Simulation summary

| Crystal | Symmetry | System | Functional | Remark | Result |
|---|---|---|---|---|---|
| MoTaCSe<sub>2</sub> | P3m1, No. 156 | - | HSE06+D3(BJ) | - | lowest optical phonon at the zone centre (negative if imaginary) 117.1 cm⁻¹ |
| MnRb<sub>2</sub>SiS<sub>4</sub> | Fddd, No. 70 | - | r²SCAN+rVV10 | - | field gradient Vzz (Rb) 2.58 ×10²¹ V/m²; field gradient's asymmetry (Rb) 0.99; quadrupole coupling size (Rb) 8.34 MHz; highest NQR line (Rb) 4.80 MHz; field gradient Vzz (Mn) -3.06 ×10²¹ V/m²; field gradient's asymmetry (Mn) 0.04 |
| TiHf<sub>2</sub>Mg | P4/mmm, No. 123 | - | MACE-MPA-0 (machine-learned potential) | - | volume 21.0 Å³ per atom |
| Al<sub>6</sub>PtIr<sub>5</sub> | Cmmm, No. 65 | - | r²SCAN | - | electrons per atom (filled shells, Ir 5d) 8.2; band centre from the Fermi level (filled shells, Ir 5d) -3.72 eV; electrons per atom (filled shells, Pt 5d) 9.0; band centre from the Fermi level (filled shells, Pt 5d) -4.80 eV; electrons per atom (filled shells, Al 3p) 2.1; band centre from the Fermi level (filled shells, Al 3p) -5.40 eV |
| CuInZrS3 | Cmcm | holes | HSE06+SOC | - | highest power factor over relaxation time (300 K) 7.0 ×10¹⁰ W/(m K² s); highest power factor over relaxation time (600 K) 19 ×10¹⁰ W/(m K² s); highest power factor over relaxation time (900 K) 31 ×10¹⁰ W/(m K² s) |
| Co<sub>5</sub>Sr<sub>2</sub>B<sub>4</sub> | Fmmm, No. 69 | - | r²SCAN | - | states at the Fermi level 0.45 per eV per atom |
| SnSe(111) [Cmcm] deposited on TiS<sub>2</sub>(0001) [P-3m1] | - | - | r²SCAN+rVV10 | - | work of separation 0.64 J/m²; shortest distance across 2.75 Å |
| AlSi2C4P | I-42m | temperature: 300, grain: 20 | Boltzmann equation in r²SCAN | - | mean lattice thermal conductivity at 300 K by the Boltzmann equation in r2SCAN 293.12 W/(m K); lattice thermal conductivity in its worst direction at 300 K by the Boltzmann equation in r2SCAN 281.14 W/(m K); ratio of the best direction's lattice thermal conductivity to the worst's at 300 K by the Boltzmann equation in r2SCAN 1.06; mean width of the phonons, as a share of their frequency, at 300 K by the Boltzmann equation in r2SCAN 0.15 %; share of the lattice thermal conductivity that is tunnelling between modes at 300 K by the Boltzmann equation in r2SCAN 0.06 %; mean lattice thermal conductivity in r2SCAN at 300 K in grains of 20 nm 25.4 W/(m K) |
| W<sub>2</sub>InLiO<sub>8</sub> | C2/c, No. 15 | absolute temperature 600 K | r²SCAN | - | median free path (heat carriers) 9.2 nm; median speed (heat carriers) 2.4 km/s; median lifetime (heat carriers) 3.6 ps |
| CsTl5Bi2 | Immm | - | r²SCAN+rVV10 | - | quadrupole coupling size (Bi) 196 MHz; highest NQR line (Bi) 30.8 MHz |
| Sr3SiO | Pnma | - | HSE06+SOC | - | undoped carriers of each sign (600 K) 2.4e+16 per cm³; undoped carriers of each sign (900 K) 5.6e+17 per cm³ |
| film of Cu(110) [Fm-3m] on FeSi(110) [P2<sub>1</sub>3] | - | - | r²SCAN+rVV10 with HSE06 band edges | this method failed a lab check: a barrier's change between two metals on one substrate | electron barrier 0.795 eV; hole barrier 0.660 eV |
| La6Ru2Pd | C2/m | - | r²SCAN | - | plasma frequency 3.36 eV; rms Fermi velocity 3.84 ×10⁵ m/s; resistivity times mean free path 17.5 ×10⁻¹⁶ Ω m²; lowest plasma frequency 2.79 eV; highest plasma frequency 3.77 eV; resistivity times mean free path along best axis 14.0 ×10⁻¹⁶ Ω m² |
| Ag5Au3 | I-4m2 | - | r²SCAN | - | interband ε2 (3 eV) 4.6; interband ε2 (5 eV) 4.3 |
| K2PdF3Cl | Amm2 | - | TASK | doubtful | hole mass (harmonic mean over directions) 1.873 m_e |
| Al<sub>5</sub>Pt<sub>4</sub>Sr<sub>2</sub> | Fmmm, No. 69 | - | r²SCAN | - | resistivity times mean free path along worst axis 32.0 ×10⁻¹⁶ Ω m² |
| GaSiCN | R3m | - | r²SCANh | - | calculated band gap 3.16 eV |
| Heusler TiFe<sub>2</sub>Si | - | Sb<sub>Si</sub> center | r²SCAN with HSE06 band edges | - | transition level above valence band (+1/0) 1.92 eV; transition level below conduction band (+1/0) 0.01 eV |
| CaY2Au3 | P4/mmm | - | HISS | - | density of states within about 0.2 eV of the Fermi level 0.507 states/eV per atom |
| Zr2Fe2GeSiC | Cm | - | r²SCAN | metallic, and in good metals electrons carry most of the heat | bulk over shear modulus 1.72; longitudinal sound speed 6.53 km/s; transverse sound speed 3.74 km/s; mean sound speed 4.16 km/s; Debye temperature 509 K; minimum lattice thermal conductivity 1.3 W/(m K) |
| HfMgY<sub>2</sub>N | P4/mmm, No. 123 | - | r²SCAN | - | states at the Fermi level 0.78 per eV per atom |
| AlNi<sub>6</sub>V<sub>3</sub> | P2<sub>1</sub>/m, No. 11 | - | r²SCAN | - | mean Bader basin volume (V) 9.9 Å³; mean Bader basin volume (Ni) 13.1 Å³; mean Bader basin volume (Al) 5.7 Å³ |
| Zn<sub>4</sub>Rh<sub>5</sub>Si | P4/mmm, No. 123 | - | r²SCAN | - | mean Bader basin volume (Rh) 16.0 Å³; mean Bader basin volume (Zn) 10.4 Å³; mean Bader basin volume (Si) 9.4 Å³ |
| P42/nmc HfO2(100) on P42/nmc ZrO2(100), fit 3 | - | - | r²SCAN+rVV10 | - | work of separation 3.61 J/m²; shortest distance across 2.06 Å; interface dipole 0.240 eV |